Compound; Space group; Functional; Energy above hull (E_hull) [meV/atom]; Cohesive energy (E_coh) [eV/atom]; N(EF) [per eV per atom]; γ_bare [mJ/(mol K²)]; ρ_calc [g cm⁻³]; Formation energy with SOC [eV/atom]
Sn₃Ca₃Sr₄N₂; Cmmm; r²SCAN; 22; 3.58; 0.11; 3.0; 4.36; -0.851